Fe1 Hf1 Ta1 (I4mm, #107) by r²SCAN -> reflectance at 450 nm 53 %, reflectance at 550 nm 55 %, reflectance at 633 nm 60 %, reflectance at 650 nm 60 %
MoMn4Ga (F-43m) by r²SCAN -> reflectance at 450 nm 58 %, reflectance at 550 nm 62 %, reflectance at 633 nm 65 %, reflectance at 650 nm 64 %
As1 C2 In1 Mn4 (P-6m2, #187) by r²SCAN -> reflectance at 450 nm 53 %, reflectance at 550 nm 54 %, reflectance at 633 nm 54 %, reflectance at 650 nm 53 %
Bi3 Pd1 (Im-3, #204) by r2SCAN+rVV10 -> reflectance at 450 nm 55 %, reflectance at 550 nm 61 %, reflectance at 633 nm 64 %, reflectance at 650 nm 65 %